Calculated properties

formula & symmetry & functional & result \\
\hline
TiMnAuP & Pm & r2SCAN+rVV10 & net magnetic moment 0.60 μB/atom \\
La4PPtSe2 & P2/m & r2SCAN+rVV10 & elastic constant (C44) 41.6 GPa; elastic constant (C55) 28.6 GPa; elastic constant (C66) 32.1 GPa; elastic constant (C15) 5.8 GPa; elastic constant (C25) 6.7 GPa; elastic constant (C35) 6.6 GPa \\